Calculated properties

r2SCAN gives tetragonal WPd14Cu (space group P4/mmm, tetragonal) a colour CIELAB (L*) of 87, a colour CIELAB (a*) of 0.00, a colour CIELAB (b*) of 4 and a colour CIELAB (C*) of 4.
r²SCAN+rVV10 gives a-Ta–Al–Ba–O (20.2 at.% Ta, 8.8 at.% Al, 3.6 at.% Ba and 67.4 at.% O) (remark: a learned potential made the glass; this method failed its lab check; its conductivities tend to be low) a Allen-Feldman thermal conductivity at 300 K of 0.619 W/(m K) and a thermal diffusivity at 300 K of 0.288 mm²/s.
HSE06 + spin-orbit coupling predicts that conduction electrons in orthorhombic MgBeTe2 (space group Pmn2_1, orthorhombic) has a Seebeck coefficient at 300 K (doping 1e+18 per cm³) of -379 μV/K, a Seebeck coefficient at 300 K (doping 1e+19 per cm³) of -193 μV/K, a Seebeck coefficient at 300 K (doping 1e+20 per cm³) of -85 μV/K and a Seebeck coefficient at 300 K (doping 1e+21 per cm³) of -28 μV/K.
r2SCAN predicts that TlGeAsO6 (space group P312) has an electrons per atom (filled shells, Ge 4p) of 0.9, a band centre from the valence band top (filled shells, Ge 4p) of -4.21 eV, an electrons per atom (filled shells, As 4s) of 0.7, a band centre from the valence band top (filled shells, As 4s) of -9.23 eV, an electrons per atom (filled shells, As 4p) of 1.2 and a band centre from the valence band top (filled shells, As 4p) of -4.98 eV.
r²SCAN+rVV10 gives CrPS4 (space group C2/m) an energy above hull of 0.0 meV/atom, a cohesive energy of 3.89 eV/atom and a density of 2.89 g/cm³. Measurements on CrPS4 (C2) find a density of 2.88 g/cm³ (directly measured density).
r²SCAN with HSE06 band edges predicts that V_Ba in orthorhombic BaTiO3 (space group C222_1, orthorhombic) (8c position, (x, y, z) = (0.01, 0.33, 0.1), growth chemical potentials minimizing the defect's E_form) has a formation energy with Fermi level at valence band top (charge +4) of 0.32 eV, a formation energy with Fermi level at valence band top (charge +3) of -0.21 eV, a formation energy with Fermi level at valence band top (charge +2) of 0.76 eV, a formation energy with Fermi level at valence band top (charge +1) of 2.42 eV, a formation energy with Fermi level at valence band top (charge 0) of 3.42 eV and a formation energy with Fermi level at valence band top (charge -2) of 5.02 eV.
r²SCAN+rVV10 gives PdS2 (space group C2/c) a density of 5.27 g/cm³, an energy above competing phases of 23 meV/atom and a cohesive energy of 3.85 eV/atom. In experiments on PdS2 (Pbca), the density is 4.91 g/cm³.
Boltzmann equation in r²SCAN+U, with Pd's mass set to 300 gives monoclinic Zn2Pd3O8 (space group C2/m, monoclinic) (temperature: 300, mass of: Pd, mass: 300.0) a share of the lattice thermal conductivity that is tunnelling between modes at 300 K by the Boltzmann equation in r2SCAN+U, with one element's mass changed of 1.61 %, a share of the heat-carrying phonons' scattering that is by four-phonon collisions at 300 K by the Boltzmann equation in r2SCAN+U, with one element's mass changed of 6.9 %, a free path beyond which half of the heat is carried at 300 K by the Boltzmann equation in r2SCAN+U, with one element's mass changed of 93.2 nm, a lattice thermal conductivity along a at 300 K by the Boltzmann equation in r2SCAN+U, with one element's mass changed of 6.88 W/(m K), a lattice thermal conductivity along b at 300 K by the Boltzmann equation in r2SCAN+U, with one element's mass changed of 17.25 W/(m K) and a lattice thermal conductivity along c at 300 K by the Boltzmann equation in r2SCAN+U, with one element's mass changed of 20.47 W/(m K).
r2SCAN predicts that monoclinic HgIn4Te3 (space group P2/c, monoclinic) has a phonon-limited resistivity at 300 K of 125.0 μΩ cm.
PBEsol gives tetragonal NiZn3 (space group I4/mmm, tetragonal) a resistivity times mean free path, ρλ (in the basal plane) of 8.829 10⁻¹⁶ Ω m² and a resistivity times mean free path, ρλ (along c) of 15.54 10⁻¹⁶ Ω m².
HSE06 predicts that delafossite LaCuO2 (space group R-3m, rhombohedral) has a calculated least direct gap of 3.97 eV.
r2SCAN predicts that orthorhombic Sr2CaMoO6 (space group Pmmn, orthorhombic) has a hole mass (along a) of 0.90 m_e, a hole mass (along c) of 2.1 m_e and a hole mass (along b) of 20 m_e.
r²SCAN+U gives monoclinic NaCo(SO4)2 (space group C2/m, monoclinic) an energy above hull of 13 meV/atom and a density of 3.14 g/cm³.
r2SCAN gives cubic Mn2FeCo (space group F-43m, cubic) a states at the Fermi level per eV per atom of its element (Mn 3d) of 0.72, a states at the Fermi level per eV per atom of its element (Fe 3d) of 1.12 and a states at the Fermi level per eV per atom of its element (Co 3d) of 0.27.
r2SCAN gives orthorhombic MoCoSi (space group Pnma, orthorhombic) a log moment slope with log volume of 3.14 and a hydrostatic bulk modulus of 248 GPa.
PBEsol predicts that tetragonal IrAgCu2 (space group P4/mmm, tetragonal) has a lowest optical phonon at the zone centre (negative if imaginary) of 89.65 cm⁻¹.
r2SCAN gives BaTiSi3O9 (space group P-6c2) an electron mass (along c) of 2.1 m_e.
r²SCAN+rVV10 predicts that R-3m NaScO2(10-14) with a Fm-3m TaC(100) overlayer (remark: this method failed a lab check: work of separation) has a work of separation of 2.36 J/m².
r2SCAN gives Sr2B5O9(OH)·H2O (space group P1) a switching barrier upper bound of 399 meV/atom, a polar well depth upper bound of 147 meV/atom, an ideal switching field upper bound of 673 MV/cm and a non-polar reference's energy above the crystal of 147 meV/atom.
r2SCAN predicts that tetragonal Y2GeS (space group I4_1/amd, tetragonal) has a states at the Fermi level per eV per atom of its element (Y 4d) of 0.15, a states at the Fermi level per eV per atom of its element (Ge 4s) of 0.001, a states at the Fermi level per eV per atom of its element (Ge 4p) of 0.19 and a states at the Fermi level per eV per atom of its element (S 3p) of 0.031.
r²SCAN+rVV10 predicts that monoclinic Y2In3NpTe6 (space group C2/m, monoclinic) has a calculated least direct gap of 0.25 eV and a calculated band gap with spin-orbit coupling of 0.17 eV.
r²SCAN+rVV10 predicts that cubic CaPt4Bi12 (space group Im-3, cubic) has an electrons per atom (filled shells, Pt 5d) of 9.0, a band centre from the Fermi level (filled shells, Pt 5d) of -3.75 eV, an electrons per atom (filled shells, Bi 6s) of 1.9, a band centre from the Fermi level (filled shells, Bi 6s) of -11.15 eV, an electrons per atom (filled shells, Bi 6p) of 3.2 and a band centre from the Fermi level (filled shells, Bi 6p) of -3.16 eV.
r2SCAN predicts that monoclinic Mn3Al2B2 (space group P2/m, monoclinic) has a bulk modulus of 123 GPa.
r2SCAN gives hexagonal Mn6ZnP4 (space group P-6m2, hexagonal) a field gradient Vzz (Zn) of 0.54 ×10²¹ V/m², a field gradient's asymmetry (Zn) of 0.64, a quadrupole coupling size (Zn) of 1.58 MHz and a highest NQR line (Zn) of 0.444 MHz.